At the r2SCAN+rVV10 level, Cd₅SeS₄ in #160 shows a unit cell volume (hexagonal axes, 30 atoms) of 770.1 Å³ and a volume per atom of 25.67 Å³.

At the HSE06 level, BaZrTeO6 in P-31c shows a unit cell volume of 290.7 Å³, a number of atoms in the cell of 18 and a volume per atom of 16.15 Å³.

According to r2SCAN+rVV10, CuY₃As₂O₂ in #186 has a conventional cell volume of 287.5 Å³ and a number of atoms in the cell of 16.

According to PET-MAD-S 1.6+D3(BJ) (machine-learned potential), InSiGe₂C₃N in #6 has a cell volume of 97.49 Å³ and a number of atoms in the cell of 8.

At the PBEsol level, Sc2ZrN in Immm shows a conventional cell volume (Z = 2) of 141.9 Å³ and a volume per atom of 17.74 Å³.

According to r2SCAN+rVV10, thallium niobium sulfide (Tl₂Nb₃S₆) in #155 has a cell volume V (hexagonal axes) of 711.5 Å³ and a number of formula units Z of 3.

At the HSE06 level, rubidium lutetium tantalum oxide (RbLuTa₂O₇) in #119 shows a conventional cell volume (22 atoms) of 301.0 Å³.

At the PET-OMAD-S (machine-learned potential) level, Hf2Nb3CN4 in Immm shows a unit-cell volume (Z = 2) of 220.2 Å³.

At the r2SCAN level, intermetallic RuNiAg₂Al₆ in #38 shows a unit cell volume (Z = 2) of 290.8 Å³ and a volume per atom of 14.54 Å³.

At the PET-OMAD-S+D3(BJ) (machine-learned potential) level, cadmium mercury zinc sulfide (CdHgZn₄S₆) in #156 shows a unit cell volume of 245.2 Å³ and a number of atoms in the cell of 12.

At the PET-OMat-S+D3(BJ) (machine-learned potential) level, Al₅PSb₄ in #82 shows a volume of the conventional unit cell of 540.1 Å³ and a number of atoms in the cell of 20.

According to r2SCAN, calcium cobalt carbide (CaCoC) in #131 has a unit cell volume of 95.70 Å³ and a number of formula units Z of 2.

According to r2SCAN+U, nickel manganese chromium oxide (NiMnCrO₄) in #74 has a unit cell volume of 294.3 Å³, a number of formula units Z of 4 and a volume per atom of 10.51 Å³.

According to r2SCANh, Na3Li3OS2 in I-4m2 has a cell volume (18 atoms) of 292.5 Å³.

According to r2SCAN, strontium lutetium silver fluoride (Sr₂LuAgF₈) in #139 has a unit cell volume (Z = 2) of 359.4 Å³.

At the PET-OMat-S (machine-learned potential) level, intermetallic Ti₄Ru in #166 shows a conventional cell volume (hexagonal axes) of 241.5 Å³ and a number of formula units Z of 3.